First-principles data

Compound	Symmetry	Method	Result
KCN	Pmmn	DFT-PBE	conventional cell volume (Z = 2) 141.7 Å³
Ga3In2Bi5	I-4m2	vdW-DF2	unit-cell volume (20 atoms) 800.2 Å³
Nb4S3Se4Te	P3m1	rev-vdW-DF2	unit-cell volume 258.9 Å³; number of formula units Z 1
cesium indium bromide CsInBr4	I-4	r2SCAN+rVV10	volume of the conventional unit cell 432.8 Å³; number of atoms in the cell 12; volume per atom 36.07 Å³